Simulation summary

Ni$_{3}$Ir$_{2}$Pt$_{2}$ (No. 12) by r2SCAN meta-GGA -> elastic stiffness C44 123 GPa, elastic stiffness C55 78.3 GPa, elastic stiffness C66 151 GPa, elastic stiffness C15 -7.7 GPa, elastic stiffness C25 2.3 GPa, elastic stiffness C35 49.9 GPa
amorphous Ge31As28Se41 by r2SCAN+rVV10 (remark: a learned potential made the glass) -> mean Born charge of As 0.09 e, mean Born charge of Ge 2.06 e, mean Born charge of Se -1.60 e
ordered CdTe$_{0.875}$Se$_{0.125}$ (No. 216) by r2SCAN meta-GGA -> Fröhlich effective mass for holes 0.55 m0, electron Fröhlich mass 0.096 m0
AuSnIrSe$_{3}$ (No. 63) by r2SCAN meta-GGA -> unscreened free-electron (Drude) plasma energy 1.66 eV, minimum unscreened ħω_p over polarizations 1.48 eV, first (lowest) plasmon energy 18.34 eV, solar absorptance α$_{s}$ (opaque) 57 %, T$_{vis}$ of a 10 nm film 28 %, spectral width of the hyperbolic regime 0.00 eV
CsKZrF$_{6}$ (No. 149) by WC -> computed bandgap 7.1 eV
La$_{5}$In$_{3}$S (No. 2) by r2SCAN meta-GGA -> free-carrier plasma frequency 1.47 eV, √⟨v_F²⟩ 1.77 ×10⁵ m/s, electrical resistivity times electron MFP 43.5 ×10⁻¹⁶ Ω m², lowest Drude plasma frequency 1.39 eV, maximum plasma energy ħω_p 1.58 eV, product of resistivity and electron mean free path along the most favourable axis 38.4 ×10⁻¹⁶ Ω m²
KLiUSe$_{3}$ (No. 63) by r2SCAN+rVV10 -> μ$_{0M}$ 0.14 T, spin polarisation P(E$_{F}$) 100 %
Cs$_{2}$Ni$_{3}$Se$_{4}$ (No. 69) by r2SCAN + spin-orbit coupling (remark: The undoped crystal's own electrons and holes change the coefficient by 10 μV/K or more up to 10¹⁸ per cm³ at 600 K and up to 10¹⁹ at 900 K, and the second set's often at heavier doping and lower temperature too. Those values, of which some even have their sign reversed, hang on the gap, and on giving electrons and holes the same relaxation time. r2SCAN usually makes a gap too narrow. HSE06 gives these bands a gap of 1.93 eV) -> Seebeck coefficient S$_{a}$ of the undoped material at 600 K -177 uV/K, Seebeck coefficient S$_{a}$ of the undoped material at 900 K -185 uV/K, Seebeck coefficient along b at zero doping and T = 600 K 1 uV/K, Seebeck coefficient along b at zero doping and T = 900 K -93 uV/K, Seebeck coefficient along c at zero doping and T = 600 K -877 uV/K, Seebeck coefficient along c at zero doping and T = 900 K -612 uV/K
C7H9BrCuN (C2/c) by r2SCAN+rVV10 -> electron density-of-states effective mass 1.8 m0, CB effective density of states at 300 K 6e+19 cm⁻³, spacing of the two lowest CBs 0.25 eV, valence-band hole effective mass 8.1 m0, density of states effective mass of holes 10 m0, valence band effective density of states N$_{v}$ at 300 K 8.3e+20 cm⁻³
WGe$_{2}$ (No. 62) by G₀W₀@r2SCAN -> G0W0 electron lifetime at 2 eV 14.9 fs, G0W0 electron inelastic mean free path at 2 eV 4.7 nm, G0W0 electron inelastic mean free path at 5 eV 1.3 nm, quasihole lifetime at 2 eV from one-shot GW 16.3 fs, hole λ$_{inel}$ (2 eV, G₀W₀) 4.2 nm
1T-PtS2 (P-3m1), S vacancy by r2SCAN+rVV10 with HSE06 band edges -> unpaired-spin count for q = 0 0.00, unpaired-spin count for q = -1 1
K$_{4}$Fe$_{3}$F$_{12}$ (No. 12) by HSE06 hybrid DFT -> computed bandgap 2.1 eV